r²SCAN+U gives AgMgCo2F8 (Amm2) a m_e* (DOS) of 9.9 m0, a 300 K effective density of conduction-band states N_C of 7.8e+20 cm⁻³, an E(next same-spin CB) − E(lowest CB) of 3.03 eV, a m_h* of 3.4 m0, a valence band DOS mass of 6.4 m0 and a N_v at 300 K of 4e+20 cm⁻³. r²SCAN+rVV10 predicts that Cs2LiCmI6 (Fm-3m, #225) has a m_e* (DOS) of 17 m0, a 300 K effective density of conduction-band states N_C of 1.8e+21 cm⁻³, an E(next same-spin CB) − E(lowest CB) of 0.08 eV, an energy offset to the CBM of the other spin channel of 0.69 eV, a m_h* of 1.3 m0 and a valence band DOS mass of 4.8 m0. r²SCAN+U+rVV10 gives KMoCl6 (Cm) a m_e* (DOS) of 2.6 m0, a 300 K effective density of conduction-band states N_C of 1.1e+20 cm⁻³, an E(next same-spin CB) − E(lowest CB) of 0.12 eV, a m_h* of 25 m0, a valence band DOS mass of 12 m0 and a N_v at 300 K of 1e+21 cm⁻³. r²SCAN+rVV10 predicts that CaPuCl6 (R-3, #148) has a m_e* (DOS) of 11 m0, a 300 K effective density of conduction-band states N_C of 8.9e+20 cm⁻³, an E(next same-spin CB) − E(lowest CB) of 0.31 eV, an energy offset to the CBM of the other spin channel of 1.05 eV, a m_h* of 3.6 m0 and a valence band DOS mass of 2.4 m0. r²SCAN+U gives Ba4Sn3MoO12 (I4/mmm) a m_e* (DOS) of 5.8 m0, a 300 K effective density of conduction-band states N_C of 3.5e+20 cm⁻³, an E(next same-spin CB) − E(lowest CB) of 0.14 eV, a m_h* of 6.8 m0, a valence band DOS mass of 8.0 m0 and a N_v at 300 K of 5.7e+20 cm⁻³. r2SCAN predicts that Sr4Bi6O19 (I23) has a m_e* (DOS) of 0.38 m0, a 300 K effective density of conduction-band states N_C of 6e+18 cm⁻³, a splitting between the lowest and second-lowest conduction bands of 1.77 eV, a m_h* of 35 m0, a valence band DOS mass of 37 m0 and a N_v at 300 K of 5.5e+21 cm⁻³. r²SCAN+U gives perovskite KCoF3 (Pm-3m) a m_e* (DOS) of 38 m0, a 300 K effective density of conduction-band states N_C of 6e+21 cm⁻³, an E(next same-spin CB) − E(lowest CB) of 0.83 eV, a m_h* of 13 m0, a valence band DOS mass of 21 m0 and a N_v at 300 K of 2.4e+21 cm⁻³. r2SCAN gives Rb3Sr2RuO6 (C2/m, #12) a m_e* (DOS) of 12 m0, a 300 K effective density of conduction-band states N_C of 1.1e+21 cm⁻³, an E(next same-spin CB) − E(lowest CB) of 0.01 eV, a m_h* of 9.1 m0, a valence band DOS mass of 15 m0 and a N_v at 300 K of 1.5e+21 cm⁻³. r²SCAN+rVV10 gives Rb2Ce2HfS6 (C2/m, #12) a m_e* (DOS) of 0.82 m0, a 300 K effective density of conduction-band states N_C of 1.9e+19 cm⁻³, an E(next same-spin CB) − E(lowest CB) of 0.19 eV, an energy offset to the CBM of the other spin channel of 0.13 eV, a m_h* of 44 m0 and a valence band DOS mass of 13 m0. r2SCAN predicts that ZnAlCrS4 (Imma, #74) has a m_e* (DOS) of 1.3 m0, a 300 K effective density of conduction-band states N_C of 3.7e+19 cm⁻³, an E(next same-spin CB) − E(lowest CB) of 0.00 eV, a m_h* of 1.1 m0, a valence band DOS mass of 1.2 m0 and a N_v at 300 K of 3.4e+19 cm⁻³. r2SCAN predicts that ZnSnAsP (I2_12_12_1, #24) has a m_e* (DOS) of 0.063 m0, a 300 K effective density of conduction-band states N_C of 3.9e+17 cm⁻³, a splitting between the lowest and second-lowest conduction bands of 0.70 eV, a m_h* of 0.38 m0, a valence band DOS mass of 0.75 m0 and a N_v at 300 K of 1.6e+19 cm⁻³. r2SCAN gives LaYO2Te (I4mm, #107) a m_e* (DOS) of 7.1 m0, a 300 K effective density of conduction-band states N_C of 4.7e+20 cm⁻³, a splitting between the lowest and second-lowest conduction bands of 0.96 eV, a m_h* of 0.55 m0, a valence band DOS mass of 3.1 m0 and a N_v at 300 K of 1.4e+20 cm⁻³. r2SCAN gives YBi2O4I (P4/mmm, #123) a m_e* (DOS) of 0.26 m0, a 300 K effective density of conduction-band states N_C of 3.2e+18 cm⁻³, a splitting between the lowest and second-lowest conduction bands of 1.71 eV, a m_h* of 0.76 m0, a valence band DOS mass of 3.3 m0 and a N_v at 300 K of 1.5e+20 cm⁻³. r²SCAN+rVV10 gives KGaSb4 (Pnma, #62) a m_e* (DOS) of 0.32 m0, a 300 K effective density of conduction-band states N_C of 4.4e+18 cm⁻³, a splitting between the lowest and second-lowest conduction bands of 0.00 eV, a m_h* of 0.35 m0, a valence band DOS mass of 0.51 m0 and a N_v at 300 K of 9e+18 cm⁻³. r²SCAN+rVV10 gives LiBC2O4F2·2H2O (P2_1/c, #14) a m_e* (DOS) of 7.5 m0, a 300 K effective density of conduction-band states N_C of 5.2e+20 cm⁻³, a splitting between the lowest and second-lowest conduction bands of 0.00 eV, a m_h* of 18 m0, a valence band DOS mass of 12 m0 and a N_v at 300 K of 9.9e+20 cm⁻³. r2SCAN predicts that Mg3VN3 (Cmcm, #63) has a m_e* (DOS) of 0.96 m0, a 300 K effective density of conduction-band states N_C of 2.3e+19 cm⁻³, a splitting between the lowest and second-lowest conduction bands of 0.00 eV, a m_h* of 0.41 m0, a valence band DOS mass of 6.6 m0 and a N_v at 300 K of 4.3e+20 cm⁻³.